When BiScSe2 (R-3m) (wavelength: 633, thickness: 10) is calculated with r²SCAN+rVV10, from the optical spectrum, the plasma frequency ω_p of the free electrons is 4.09 eV.
When WBaON2 (Amm2, No. 38) is calculated with DFT-r2SCAN, the density ρ is 8.51 g/cm^3 and the energy of cohesion is 6.00 eV atom⁻¹.
We ran DFT-r2SCAN on Ir4Mg4Ba3 (I-43m, No. 217) and found that its net spin moment is 0.0 μB per atom.
We ran PET-MAD-S 1.6 (machine-learned potential) on KMgH3 (Pm-3m) (-2.25% uniaxial strain along [111], other dimensions held) and found that its E(ε) − E(0) is 2.113 meV/atom and its longitudinal stress in uniaxial tension (+) or compression (−) is -2.439 GPa.